Calculated properties

PtNi₂Na₂O₆ (C2/m, No. 12) was studied in r²SCAN+U shifted to the HSE06 gap, where its static index of refraction (electronic only) equals 2.31, its optical permittivity ε_opt equals 5.32, its 589 nm refractive index equals 2.78, its birefringence Δn at long wavelengths equals 0.497, its refractive-index anisotropy at 589 nm equals 1.059 and its direct-transition absorption onset at α = 1 × 10⁴ cm⁻¹ equals 2.14 eV. Within r2SCAN meta-GGA, SnIrLa₂ (P2₁/m, No. 11) is found to have an average volume per atom of 28.9 Å³ per atom. Within r²SCAN+rVV10, Ba₈P₅At (I4̄, No. 82) is found to have a hole eff. mass (ab plane) of 1.6 m_0 and an effective mass of holes in the c direction of 0.58 m_0. Within r²SCAN+D3(BJ), LaAu2ZnAl2 (P-3m1) is found to have a density of states within about 0.2 eV of the Fermi energy of 0.474 states/eV per atom, an intraband plasma frequency ωp (isotropic average) of 5.148 eV, an ωp (basal plane) of 5.737 eV, a bare c-axis plasma frequency ωp,c of 3.700 eV, a direction-averaged ρλ of 12.56 10⁻¹⁶ Ω m² and an in-plane ρ0 × λ (⊥ c) of 10.68 10⁻¹⁶ Ω m². Ni 2p3/2 core electrons in high-temperature tetragonal NiLa₂O₄ was studied in HSE06 hybrid DFT, where its BE relative to the VBM equals 851.19 eV. Within r²SCAN+rVV10, the (100) surface of DySb (Fm-3m) (ending in DySb over DySb) is found to have a scalar surface stress ½ Tr f (positive if tensile) of 1.1 N/m. Mobile holes (h⁺) in CaSb₂F₁₂ (P1̄, No. 2) was studied in HSE06+SOC (remark: The holes are so heavy that they may hop rather than move in bands, which the calculation assumes), where its Seebeck coefficient α for a doping density of 1e+18/cm³ at 900 K equals 954 uV/K, its Seebeck coefficient α for a doping density of 1e+19/cm³ at 900 K equals 756 uV/K, its Seebeck coefficient α for a doping density of 1e+20/cm³ at 900 K equals 558 uV/K and its Seebeck coefficient α for a doping density of 1e+21/cm³ at 900 K equals 359 uV/K. Within r²SCAN+rVV10 with HSE06 band edges, a SnO₂(100)/FeBO₃(101̄1) stack is found to have a valence-band offset (film minus the substrate) of -0.487 eV and a conduction-band offset (film minus the substrate) of -1.37 eV.